DFT results

With r2SCAN+U, we obtain for orthorhombic Ti₂V(PO₄)₃ (Cmcm, No. 63) a largest atomic moment of 1.52 μB, a magnetisation of 0.00 T and a lead of parallel spins over the best other order of -22 meV per magnetic atom. With r2SCAN, we obtain for rhombohedral Nd₄Cd₃ intermetallic (R3̄, No. 148) (remark: 4f moments left out) a largest atomic moment of 0.45 μB, a magnetisation of 0.11 T and a size of the spin polarisation at Fermi level of 23 %. With r2SCAN+rVV10, we obtain for Sr11Bi4Sb6 (I4/mmm) a largest atomic moment of 0.16 μB, a magnetisation of 0.00 T, a size of the spin polarisation at Fermi level of 0.00 % and a lead of parallel spins over the best other order of -4 meV per magnetic atom. Calculations on monoclinic NiTiGeO₅ (Cc, No. 9) with r2SCAN+U yield a largest atomic moment of 1.66 μB, a magnetisation of 0.00 T and a lead of parallel spins over the best other order of -0.6 meV per magnetic atom. Calculations on monoclinic NiTeO₄ (P2₁/c, No. 14) with r2SCAN+U yield a largest atomic moment of 1.71 μB, a magnetisation of 0.00 T and a lead of parallel spins over the best other order of -16 meV per magnetic atom. With r2SCAN, we obtain for Sr2FePdO6 (R-3) a largest atomic moment of 3.00 μB, a magnetisation of 0.00 T, a size of the spin polarisation at Fermi level of 0.00 % and a lead of parallel spins over the best other order of -18 meV per magnetic atom. With r2SCAN, we obtain for Gd3Ga5O12 (Ia-3d) (remark: the magnetic order is undecided) a largest atomic moment of 6.88 μB, a magnetisation of 0.00 T and a lead of parallel spins over the best other order of -1 meV per magnetic atom. With r2SCAN, we obtain for orthorhombic calcium iridium oxide (Ca₂IrO₃) (Immm, No. 71) a largest atomic moment of 0.30 μB, a magnetisation of 0.08 T, a size of the spin polarisation at Fermi level of 22 % and a lead of parallel spins over the best other order of 5 meV per magnetic atom.